Compound & Space group & System & experimental value & Functional & Remark & Result \\
\hline
hexagonal ordered In$_{0.25}$Al$_{0.75}$Se & P6$_3$mc & at 3 GPa & - & DD-r2SCANH & - & computed lowest direct band-gap energy E$_{dir}$ 2.956 eV \\
trigonal TaSn$_2$PtTe$_8$ & P3m1 & - & - & rev-vdW-DF2 & - & formation energy from the elements -0.18 eV/atom \\
monoclinic Rb$_2$Si$_2$O$_5$ & C2/c & - & Rb2Si2O5 (amorphous): density 3.275 g/cm³ & DFT-PBEsol & - & mass per unit volume 3.36 g/cm3; energy relative to the most stable decomposition products 17 meV per atom \\
cubic Mg$_6$AlO$_8$ & Fm$\bar{3}$m & - & - & DFT-r2SCAN & - & Re(ε) at 633 nm 0.88; ε″(633 nm) 0.49 \\
tetragonal Ta$_5$Nb$_4$Fe & P4/mmm & - & - & DFT-r2SCAN & - & ρλ along the worst axis 20.5 ×10⁻¹⁶ Ω m² \\
CsRb2KV2O7 & C2/m & - & - & DFT-r2SCAN & - & m$_e$*[010] 3.8 m0; electron mass 3° off the a-axis 4.4 m0; electron effective mass at 3° from the normal to the ab plane 7.1 m0 \\
monoclinic C$_{13}$H$_{13}$BrO$_3$ & Cc & - & - & r2SCAN+rVV10 & - & minimum carbon–hydrogen bond distance d$_{min}$ 1.08 Å; minimum carbon–oxygen bond distance d$_{min}$ 1.22 Å; d$_{NN}$(C–C) 1.39 Å; minimum carbon–bromine bond distance d$_{min}$ 1.91 Å \\
triclinic TcH$_3$C$_2$O$_2$Cl$_2$ & P$\bar{1}$ & - & - & r2SCAN+rVV10 & - & highest lattice vibrational frequency 3159 cm-1; frequency of the highest longitudinal optical (LO) mode at the Γ point 3159 cm-1; arithmetic mean of the phonon frequencies 826 cm-1; Debye temperature Θ$_D$ based on the mean phonon frequency ⟨ω⟩ 1585 K; width of the widest forbidden frequency range between phonon bands 1522 cm-1; vibrational energy at 0 K 153.6 meV per atom \\
cubic Li$_2$PdIn & F$\bar{4}$3m & - & - & DFT-r2SCAN & - & mass per unit volume 6.08 g/cm3; energy relative to the most stable decomposition products -35 meV per atom; energy of cohesion 2.93 eV/atom; density of states at the Fermi energy 0.35 per eV per atom \\
TiB & Pnma & - & - & DFT-r2SCAN & - & 3d-projected electron count per Ti site in the occupied bands 2.8; occupied Ti 3d band center relative to the Fermi level -1.78 eV; 2p-projected electron count per B site in the occupied bands 2.7; occupied B 2p band center relative to the Fermi level -3.37 eV \\
sulvanite-type Cu$_3$VTe$_4$ & - & - & - & SCAN & doubtful: it includes the strain energy of another functional's geometry & formation energy from the elements -0.29 eV/atom \\
orthorhombic ZrAgZn$_{10}$ & Pmmm & - & - & DFT-r2SCAN & - & CIELAB lightness L* 80; colour parameter a* -1; b* value -5; C* (CIELAB color) 5 \\
Ca2Zn2Ga & C2/m & - & - & DFT-r2SCAN & - & C11 74.8 GPa; C12 31.3 GPa; C13 28.5 GPa; C22 83.4 GPa; C23 25.2 GPa; C33 78.8 GPa \\
monoclinic HfZrS$_2$Se$_2$ & C2/m & 2D sheet, 3 monolayers & - & optB88-vdW & - & conduction band minimum below the vacuum level 5.43 eV \\
Ti5Sn2N3 & R-3m & - & - & DFT-r2SCAN & - & shear modulus of elasticity 87.5 GPa; Young's modulus E 223 GPa; Poisson's coefficient ν 0.27; mass per unit volume 6.48 g/cm3; incompressibility K 163 GPa; A^U 0.21 \\
Zr2Ag & I4/mmm & - & - & DFT-r2SCAN & - & ħω_p 3.9 eV; square root of the mean-square Fermi velocity 0.48 ×10⁶ m/s; ω$_{log}$ 11 meV; coupling-weighted RMS phonon energy 14 meV; product λ⟨ω²⟩ of electron-phonon coupling strength and mean-square phonon energy 73 meV²; λ-weighted median phonon energy 10 meV \\